DFT results

At the r2SCAN+rVV10 level, a (101) slab of CsBrF (I4/mmm) (Cs-terminated, with F beneath) shows a displacement of surface cesium atoms away from the middle of the slab of -0.23 Å. At the r²SCAN level, a (001) slab of Pd3S (Cmcm) (terminated by half a plane of Pd, with Pd2S beneath) shows a displacement of surface palladium atoms away from the middle of the slab of -0.26 Å. At the r²SCAN level, a (101) slab of InMn2Ti3 (P4/mmm) (terminated by half a plane of TiIn, with Ti beneath) shows a displacement of surface titanium atoms away from the middle of the slab of -0.36 Å and a displacement of surface indium atoms away from the middle of the slab of -0.47 Å. According to r²SCAN, a (110) slab of CsCl-type RhY (RhY-terminated, with RhY beneath) has a displacement of surface yttrium atoms away from the middle of the slab of 0.06 Å and a displacement of surface rhodium atoms away from the middle of the slab of -0.21 Å. At the r²SCAN level, the (001) surface of Mn3Ge5 (P-4n2) (ending in half a plane of MnGe2 over Mn) shows a displacement of surface manganese atoms away from the middle of the slab of -0.24 Å and a displacement of surface germanium atoms away from the middle of the slab of 0.16 Å. At the r²SCAN level, the (10-11) surface of BaZnGe (P63/mmc) (ending in half a plane of Ba over Zn) shows a displacement of surface barium atoms away from the middle of the slab of -0.24 Å. At the r²SCAN level, the (110) surface of Ba2CePtO6 (Fm-3m) (ending in 2 O over Ba2CePtO2) shows a displacement of surface oxygen atoms away from the middle of the slab of -0.24 Å. According to r²SCAN, a (10-11) slab of Zn5La (P6/mmm) (terminated by half a plane of Zn, with Zn and LaZn2 beneath) has a displacement of surface zinc atoms away from the middle of the slab of -0.20 Å. According to r2SCAN+U, the (100) surface of double perovskite Ba2MnMoO6 (Fm-3m) (ending in half a plane of Ba over O) has a displacement of surface barium atoms away from the middle of the slab of -0.31 Å. According to r2SCAN+U, a (01-12) slab of alpha-ferric oxide (R-3c) (O-terminated, with Fe beneath) has a displacement of surface oxygen atoms away from the middle of the slab of -0.06 Å. According to r²SCAN, the (110) surface of EuSn3 (Pm-3m) (ending in half a plane of Sn over EuSn) has a displacement of surface tin atoms away from the middle of the slab of -0.22 Å. At the r²SCAN level, a (100) slab of tetragonal double perovskite strontium zinc tungstate (O-terminated, with O beneath) shows a displacement of surface oxygen atoms away from the middle of the slab of -0.21 Å.